Compound; Symmetry; System; Method; Remark; Result
monoclinic CsHgAsSe3; P21/c; -; r2SCAN+rVV10; -; "energy above hull 0.0 meV/atom; cohesive energy 2.72 eV/atom; density 5.60 g/cm³; formation energy with spin-orbit coupling -0.611 eV/atom"
rhombohedral Rb4Ce3PuSe8; R-3m; -; hybrid DFT (HSE06); -; calculated band gap 2.5 eV
rhombohedral pyrochlore La3Zn2Sb3O14; -; holes; HSE06 with spin–orbit coupling; -; "Seebeck coefficient at 900 K (doping 1e+18 per cm³) 752 μV/K; Seebeck coefficient at 900 K (doping 1e+19 per cm³) 554 μV/K; Seebeck coefficient at 900 K (doping 1e+20 per cm³) 356 μV/K; Seebeck coefficient at 900 K (doping 1e+21 per cm³) 163 μV/K"
O3-NaRhO2; R-3m; sodium-on-rhodium antisite defect, in the growth limit that most favours this defect; r2SCAN with HSE06 band edges; -; formation energy with Fermi level at valence band top (charge -2) 3.23 eV
orthorhombic Ti4MoCo; Amm2; -; DFT (r2SCAN); the magnetic order is undecided; "largest atomic moment 1.17 μB; magnetisation 0.00 T; size of the spin polarisation at Fermi level 0.00 %; lead of parallel spins over the best other order -4 meV per magnetic atom"
amorphous Si91Ti9 oxynitride with 18% N; -; -; a learned potential; -; "density 2.440 g/cm³; number density 71.122 atoms/nm³; mean coordination of the cations 4.036"
LaNiIn4; Cmcm; (112) surface, ending in In over Ni; DFT (r2SCAN); -; surface energy 0.8 J/m²
orthorhombic LaBi3O4Cl4; Amm2; -; DFT (r2SCAN); -; "electrons per atom (filled shells, La 5d) 1.2; band centre from the valence band top (filled shells, La 5d) -2.35 eV; electrons per atom (filled shells, La 4f) 0.2; band centre from the valence band top (filled shells, La 4f) -1.51 eV; electrons per atom (filled shells, Bi 6s) 1.8; band centre from the valence band top (filled shells, Bi 6s) -8.01 eV"
ZrRuTe; F-43m; -; DFT (r2SCAN); -; highest polar longitudinal frequency 267 cm-1
triclinic In4Hf2SnO12; P1; -; DFT (r2SCAN); -; calculated band gap 2.8 eV
stannite Cu2HgSiTe4; I-42m; -; r2SCAN+rVV10; -; "shear modulus 24 GPa; Young's modulus 63 GPa"
cubic HfTi7N8; Fm-3m; -; DFT (r2SCAN); -; "rms displacement along one axis at 0 K (Hf) 0.026 Å; rms displacement along one axis at 0 K (Ti) 0.040 Å; rms displacement along one axis at 0 K (N) 0.049 Å"
orthorhombic TeSe; P212121; -; r2SCAN+rVV10; -; "mean Bader charge (Te) 0.35 e; mean Bader charge (Se) -0.35 e"
orthorhombic Nb2SiS10; P21212; -; r2SCAN+rVV10; -; "bulk over shear modulus 1.56; longitudinal sound speed 3.42 km/s; transverse sound speed 2.01 km/s; mean sound speed 2.23 km/s; Debye temperature 228 K; minimum lattice thermal conductivity 0.49 W/(m K)"
orthorhombic La4PtIn3; Pmm2; -; DFT (LDA); -; density of states within about 0.2 eV of the Fermi level 1.045 states/eV per atom
orthorhombic MnFe2; Cmcm; -; PET-OMat-S (machine-learned potential); -; "shear modulus (Hill average) 134.1 GPa; Young's modulus (Hill average) 331.3 GPa; Poisson's ratio (Hill average) 0.235; longitudinal speed of sound in a polycrystal 6.559 km/s; transverse speed of sound in a polycrystal 3.860 km/s; elastic Debye temperature 586.4 K"
C16H15CdClN2O2S; P-1; -; r2SCAN+rVV10; -; "shear modulus 5.4 GPa; Young's modulus 14.4 GPa; Poisson ratio 0.32; density 1.82 g/cm³; hydrostatic bulk modulus 12.3 GPa; universal anisotropy index 3.9"
monoclinic SnTaO3; C2; -; DFT (r2SCAN); -; bulk modulus 72 GPa
monoclinic LaAgP4O12; P21/c; -; r2SCAN with spin–orbit coupling; -; r2SCAN gap with the coupling 4.30 eV
trigonal PbSn2I6 (0001); P-31m; -; DFT (r2SCAN); -; surface ionization energy 6.2 eV
Mg5Rh6Ge; Immm; -; DFT (r2SCAN); -; "permittivity at 633 nm (ε1) -4.8; permittivity at 633 nm (ε2) 16"
amorphous Si40Al31Hf29 oxynitride with 39% N; -; -; r2SCAN+rVV10; a learned potential made the glass; "harmonic heat capacity (500 K) 0.551 J/(g K); harmonic heat capacity (600 K) 0.581 J/(g K)"
monoclinic Sc6Si2PSe3; C2/m; -; DFT (r2SCAN); -; "nearest neighbours (Sc–P) 2.65 Å; nearest neighbours (Sc–Si) 2.65 Å; nearest neighbours (Sc–Se) 2.77 Å"
SrCaCrF7; Pnma; -; r2SCAN+U; -; "elastic constant (C44) 26.7 GPa; elastic constant (C55) 25.3 GPa; elastic constant (C66) 10.9 GPa"